Simulation summary

Formula & Space group & Method & Remark & Result \\
\hline
RaAc2AgO5 & P4/mbm & r²SCAN & - & cell volume (Z = 2) 317.9 Å³; volume per atom 17.66 Å³ \\
Sc$_{7}$O$_{8}$ & #225 & r²SCAN & - & volume of the unit cell 687.0 Å³; number of atoms in the cell 60 \\
GeSiN$_{2}$O & #9 & GGA-PBE & - & unit cell volume 263.6 Å³; number of atoms in the cell 20 \\
Ga$_{2}$AlN$_{3}$ & #186 & r²SCAN & - & cell volume V (12 atoms) 132.8 Å³ \\
Ba$_{2}$SrAg & #62 & r2SCAN+SOC & - & unit-cell volume (Z = 4) 765.2 Å³; volume per atom 47.83 Å³ \\
ZrSiO4 & I41/amd & DFT-LDA & - & cell volume (Z = 4) 256.0 Å³ \\
Sr$_{2}$IrH$_{5}$ & #107 & PET-OMAD-S (machine-learned potential) & - & unit cell volume (16 atoms) 213.7 Å³ \\
Na$_{2}$ZnGeO$_{4}$ & #20 & GGA-PBEsol & - & volume of the unit cell 433.3 Å³; number of atoms in the cell 32; volume per atom 13.54 Å³ \\
MgLaPt2Zn2 & P-3m1 & rev-vdW-DF2 & - & volume of the conventional unit cell 115.3 Å³; number of atoms in the cell 6 \\
AuCN & P6mm & HSE06+D3 & - & unit cell volume 55.34 Å³; number of formula units Z 1 \\
Cu$_{2}$NiSiO$_{4}$ & #10 & HSE & - & unit cell volume (Z = 1) 80.57 Å³ \\
KBCl$_{4}$ & #11 & r2SCAN+rVV10 & - & cell volume (12 atoms) 316.7 Å³; volume per atom 26.39 Å³ \\
ThAuSn & #186 & r2SCAN+rVV10 & - & unit cell volume 148.8 Å³; number of formula units Z 2; volume per atom 24.80 Å³ \\
Ba$_{6}$BiSb$_{2}$Br$_{3}$ & #12 & r2SCAN+rVV10 & - & cell volume 1003 Å³; number of formula units Z 2 \\
Ni2InSn2 & P3m1 & r²SCAN & - & unit cell volume 90.44 Å³; number of atoms in the cell 5 \\
HfTi$_{2}$Ir$_{9}$ & #164 & vdW-DF-C09 & - & cell volume (12 atoms) 174.1 Å³; volume per atom 14.51 Å³ \\
AgGaP$_{2}$Se$_{6}$ & #163 & r2SCAN+D4 & - & unit-cell volume 474.4 Å³; number of formula units Z 2 \\
In$_{3}$Ga$_{4}$Sb$_{4}$As$_{3}$ & #160 & r²SCAN & - & unit-cell volume (hexagonal axes, 42 atoms) 1211 Å³; volume per atom 28.83 Å³ \\
Ca$_{3}$PtO$_{4}$ & #139 & GGA-PBEsol & - & cell volume 213.0 Å³; number of formula units Z 2; volume per atom 13.31 Å³ \\
Ce$_{2}$Mn$_{9}$Fe$_{8}$ & #166 & r²SCAN & - & unit cell volume (hexagonal axes) 855.0 Å³; number of atoms in the cell 57; volume per atom 15.00 Å³ \\
Li$_{3}$Sc$_{2}$TiS$_{6}$ & #12 & r²SCAN & - & unit cell volume (24 atoms) 419.8 Å³; volume per atom 17.49 Å³ \\
LiAgCo$_{2}$O$_{4}$ & #194 & r2SCAN+U & - & unit cell volume 150.7 Å³; number of formula units Z 2; volume per atom 9.420 Å³ \\
K$_{6}$FeW$_{2}$O$_{12}$ & #12 & r2SCANh & - & cell volume (84 atoms) 1480 Å³; volume per atom 17.62 Å³ \\
B2 TmCd & - & optB88-vdW & - & cell volume (Z = 1) 49.48 Å³ \\
CuAlSSe & Cc & PET-MAD-S 1.6+D3(BJ) (machine-learned potential) & - & cell volume (16 atoms) 312.8 Å³; volume per atom 19.55 Å³ \\
LuAgP$_{2}$S$_{6}$ & #163 & HSE06+D3 & - & volume of the unit cell (20 atoms) 420.4 Å³; volume per atom 21.02 Å³ \\
HfSn$_{2}$S$_{5}$Se & #8 & PBE+D3(BJ) & - & cell volume 415.1 Å³; number of formula units Z 2 \\
MoSSe₃V & P3m1 & PBE+D3(BJ) & - & unit cell volume (6 atoms) 112.6 Å³ \\
HfSnO$_{4}$ & #166 & SevenNet-0 (machine-learned potential) & - & volume of the unit cell (hexagonal axes) 201.9 Å³; number of atoms in the cell 18; volume per atom 11.22 Å³ \\
TiHI & P63/mmc & GGA-PBE & doubtful & cell volume 149.1 Å³; number of formula units Z 2; volume per atom 24.84 Å³ \\
In2PAs & P4/mmm & r²SCAN & - & conventional cell volume (4 atoms) 87.47 Å³ \\
SiHCl$_{3}$ & #62 & r2SCAN+rVV10 & - & cell volume 475.2 Å³; number of atoms in the cell 20 \\